Calculated properties

formula; space group; functional; result
Ca4CuAg3; Pmm2; r²SCAN; "interband imaginary permittivity ε″ at 3 eV 3.3; interband imaginary permittivity ε″ at 5 eV 2.5"
TiAsTe₄; No. 12; r2SCAN+rVV10; "interband imaginary permittivity ε″ at 3 eV 18; interband imaginary permittivity ε″ at 5 eV 4.9"
BaPdGe; No. 198; r²SCAN; "interband imaginary permittivity ε″ at 0.5 eV 34; interband imaginary permittivity ε″ at 0.75 eV 34; interband imaginary permittivity ε″ at 1 eV 28; interband imaginary permittivity ε″ at 1.25 eV 21; interband imaginary permittivity ε″ at 1.5 eV 14; interband imaginary permittivity ε″ at 2 eV 17"
LaPd₂As₂; No. 129; r²SCAN; "interband imaginary permittivity ε″ at 0.5 eV 69; interband imaginary permittivity ε″ at 0.75 eV 45; interband imaginary permittivity ε″ at 1 eV 35; interband imaginary permittivity ε″ at 1.25 eV 18; interband imaginary permittivity ε″ at 1.5 eV 14; interband imaginary permittivity ε″ at 2 eV 12"
ScRhAl; No. 62; r²SCAN; "interband imaginary permittivity ε″ at 3 eV 14; interband imaginary permittivity ε″ at 5 eV 7.4"
MoPt₂Ge₂Si; No. 26; r²SCAN; "interband imaginary permittivity ε″ at 0.5 eV 17; interband imaginary permittivity ε″ at 0.75 eV 13; interband imaginary permittivity ε″ at 1 eV 11; interband imaginary permittivity ε″ at 1.25 eV 14; interband imaginary permittivity ε″ at 1.5 eV 17; interband imaginary permittivity ε″ at 2 eV 19"
Ni₂Zn₃Si; No. 227; r²SCAN; "interband imaginary permittivity ε″ at 3 eV 15; interband imaginary permittivity ε″ at 5 eV 8.6"
Y₂Cu₃GaAl₄; No. 115; r²SCAN; "interband imaginary permittivity ε″ at 0.5 eV 58; interband imaginary permittivity ε″ at 0.75 eV 30; interband imaginary permittivity ε″ at 1 eV 19; interband imaginary permittivity ε″ at 1.25 eV 16; interband imaginary permittivity ε″ at 1.5 eV 17; interband imaginary permittivity ε″ at 2 eV 14"
Pd₁₅AuSn₄; No. 123; r²SCAN; "interband imaginary permittivity ε″ at 0.5 eV 104; interband imaginary permittivity ε″ at 0.75 eV 66; interband imaginary permittivity ε″ at 1 eV 47; interband imaginary permittivity ε″ at 1.25 eV 46; interband imaginary permittivity ε″ at 1.5 eV 34; interband imaginary permittivity ε″ at 2 eV 27"
Ba₂SrAg₂; No. 127; r²SCAN; "interband imaginary permittivity ε″ at 3 eV 5.3; interband imaginary permittivity ε″ at 5 eV 2.6"
Y₂GaSi₂; No. 127; r²SCAN; "interband imaginary permittivity ε″ at 0.5 eV 38; interband imaginary permittivity ε″ at 0.75 eV 35; interband imaginary permittivity ε″ at 1 eV 27; interband imaginary permittivity ε″ at 1.25 eV 23; interband imaginary permittivity ε″ at 1.5 eV 22; interband imaginary permittivity ε″ at 2 eV 23"
BaPtZn; No. 62; r²SCAN; "interband imaginary permittivity ε″ at 0.5 eV 36; interband imaginary permittivity ε″ at 0.75 eV 27; interband imaginary permittivity ε″ at 1 eV 30; interband imaginary permittivity ε″ at 1.25 eV 27; interband imaginary permittivity ε″ at 1.5 eV 23; interband imaginary permittivity ε″ at 2 eV 14"
Y2Cu3Ga; Fmmm; r²SCAN; "interband imaginary permittivity ε″ at 3 eV 6.1; interband imaginary permittivity ε″ at 5 eV 6.9"
SrPd₅P₃; No. 63; r²SCAN; "interband imaginary permittivity ε″ at 0.5 eV 66; interband imaginary permittivity ε″ at 0.75 eV 37; interband imaginary permittivity ε″ at 1 eV 34; interband imaginary permittivity ε″ at 1.25 eV 32; interband imaginary permittivity ε″ at 1.5 eV 21; interband imaginary permittivity ε″ at 2 eV 17"
MoAl₃; No. 71; r²SCAN; "interband imaginary permittivity ε″ at 3 eV 25; interband imaginary permittivity ε″ at 5 eV 17"
Fe₄Pt₅Ag; No. 123; r²SCAN; "interband imaginary permittivity ε″ at 3 eV 16; interband imaginary permittivity ε″ at 5 eV 6.2"
YCu2Si2; P4/nmm; r²SCAN; "interband imaginary permittivity ε″ at 0.5 eV 58; interband imaginary permittivity ε″ at 0.75 eV 31; interband imaginary permittivity ε″ at 1 eV 21; interband imaginary permittivity ε″ at 1.25 eV 19; interband imaginary permittivity ε″ at 1.5 eV 19; interband imaginary permittivity ε″ at 2 eV 18"
Sc₂Au₈Ga; No. 71; r²SCAN; "interband imaginary permittivity ε″ at 0.5 eV 57; interband imaginary permittivity ε″ at 0.75 eV 41; interband imaginary permittivity ε″ at 1 eV 49; interband imaginary permittivity ε″ at 1.25 eV 34; interband imaginary permittivity ε″ at 1.5 eV 31; interband imaginary permittivity ε″ at 2 eV 20"
SrPd₂GaAs; No. 129; r²SCAN; "interband imaginary permittivity ε″ at 3 eV 5.7; interband imaginary permittivity ε″ at 5 eV 5.4"
IrZn₅; No. 65; r²SCAN; "interband imaginary permittivity ε″ at 3 eV 13; interband imaginary permittivity ε″ at 5 eV 8.9"
MgAu₂Sb; No. 123; r²SCAN; "interband imaginary permittivity ε″ at 0.5 eV 18; interband imaginary permittivity ε″ at 0.75 eV 17; interband imaginary permittivity ε″ at 1 eV 28; interband imaginary permittivity ε″ at 1.25 eV 27; interband imaginary permittivity ε″ at 1.5 eV 23; interband imaginary permittivity ε″ at 2 eV 26"
YPd4Au3; Pmma; r²SCAN; "interband imaginary permittivity ε″ at 3 eV 13; interband imaginary permittivity ε″ at 5 eV 5.9"
Sc₂FeRh₅B₂; No. 127; r²SCAN; "interband imaginary permittivity ε″ at 3 eV 19; interband imaginary permittivity ε″ at 5 eV 11"
Ba₂ZnIn₄Ga₃; No. 115; r²SCAN; "interband imaginary permittivity ε″ at 0.5 eV 60; interband imaginary permittivity ε″ at 0.75 eV 29; interband imaginary permittivity ε″ at 1 eV 22; interband imaginary permittivity ε″ at 1.25 eV 21; interband imaginary permittivity ε″ at 1.5 eV 22; interband imaginary permittivity ε″ at 2 eV 26"
Er₅Si₃; No. 193; r²SCAN; "interband imaginary permittivity ε″ at 3 eV 12; interband imaginary permittivity ε″ at 5 eV 9.0"
Ca₂Pd₅Ga₅; No. 47; r²SCAN; "interband imaginary permittivity ε″ at 0.5 eV 110; interband imaginary permittivity ε″ at 0.75 eV 64; interband imaginary permittivity ε″ at 1 eV 33; interband imaginary permittivity ε″ at 1.25 eV 19; interband imaginary permittivity ε″ at 1.5 eV 12; interband imaginary permittivity ε″ at 2 eV 9.2"
HfRuPtAl; No. 119; r²SCAN; "interband imaginary permittivity ε″ at 0.5 eV 9.4; interband imaginary permittivity ε″ at 0.75 eV 11; interband imaginary permittivity ε″ at 1 eV 12; interband imaginary permittivity ε″ at 1.25 eV 12; interband imaginary permittivity ε″ at 1.5 eV 12; interband imaginary permittivity ε″ at 2 eV 19"
Cu₃MnS₄; No. 121; r²SCAN; "interband imaginary permittivity ε″ at 3 eV 8.0; interband imaginary permittivity ε″ at 5 eV 1.7"
La2PtAu; Pmc21; r²SCAN; "interband imaginary permittivity ε″ at 0.5 eV 68; interband imaginary permittivity ε″ at 0.75 eV 43; interband imaginary permittivity ε″ at 1 eV 37; interband imaginary permittivity ε″ at 1.25 eV 28; interband imaginary permittivity ε″ at 1.5 eV 20; interband imaginary permittivity ε″ at 2 eV 11"
Ni₅Zn₄Ga; No. 123; r²SCAN; "interband imaginary permittivity ε″ at 0.5 eV 38; interband imaginary permittivity ε″ at 0.75 eV 21; interband imaginary permittivity ε″ at 1 eV 18; interband imaginary permittivity ε″ at 1.25 eV 18; interband imaginary permittivity ε″ at 1.5 eV 17; interband imaginary permittivity ε″ at 2 eV 12"
LaCu₂GeP; No. 129; r²SCAN; "interband imaginary permittivity ε″ at 0.5 eV 27; interband imaginary permittivity ε″ at 0.75 eV 20; interband imaginary permittivity ε″ at 1 eV 21; interband imaginary permittivity ε″ at 1.25 eV 18; interband imaginary permittivity ε″ at 1.5 eV 18; interband imaginary permittivity ε″ at 2 eV 17"
Sr₂RhCu₆Zn; No. 12; r²SCAN; "interband imaginary permittivity ε″ at 0.5 eV 63; interband imaginary permittivity ε″ at 0.75 eV 44; interband imaginary permittivity ε″ at 1 eV 28; interband imaginary permittivity ε″ at 1.25 eV 28; interband imaginary permittivity ε″ at 1.5 eV 25; interband imaginary permittivity ε″ at 2 eV 17"